orthorhombic AuNb4C2 (Cmcm) / r²SCAN / N(EF): 0.41 per eV per atom